DFT results

MVS predicts that Mo4 Nb1 W2(110) [#69] (film thickness 6.4 Å) has a calculated band gap of 0.0 eV.
r2SCAN predicts that BiScO3 [Pcca] has a calculated band gap of 2.8 eV.
HSE06 gives As2 Ba3 Pd1 [#62] a calculated band gap of 0.8 eV.
LDA predicts that Ga6As3P2Sb [Cm] (remark: doubtful: the gap is so narrow that the bands may be crossed or inverted) has a calculated band gap of 0.1 eV.
HSE06 gives Ag1 As1 F1 La1 [#129] a calculated band gap of 0.4 eV.
evGW0@PBEsol gives As1 Co1 O4 [#12] (P = 2 GPa) a calculated band gap of 2.9 eV.
HISS predicts that Ag1 Au1 In1 Y1 [#119] has a calculated band gap of 0.0 eV.
DD-r2SCANH with spin-orbit coupling gives Ge1 O5 Y2 [#15] a calculated band gap of 7.2 eV.
GW (G0W0 from r2SCAN) predicts that Ca2 O8 Ti3 [#12] has a calculated band gap of 4.9 eV.
HSE06 predicts that Si2TeSe [R-3m] has a calculated band gap of 0.0 eV.
PBEsol+DMFT gives Ti2WAl3 [Cmmm] a calculated band gap of 0.0 eV.
HSE06 predicts that Cd1 Er4 S7 [#8] (remark: 4f levels left out) has a calculated band gap of 1.9 eV.
r2SCAN gives Cs2PtI4Cl2 [C2/m] a calculated band gap of 0.7 eV.
SCAN+rVV10 gives Mo1 Te2 [#186] (in the unit cell of ZrTe2) a calculated band gap of 0.0 eV. Measurements on unstrained Mo1 Te2 (2H) find a band gap of 1.0 eV (indirect).
HSE06 gives C1 Ni3 Zn1 [#221] a calculated band gap of 0.0 eV.
r2SCAN predicts that Al1 Ga1 Nb1 Ti1 [#47] has a calculated band gap of 0.0 eV.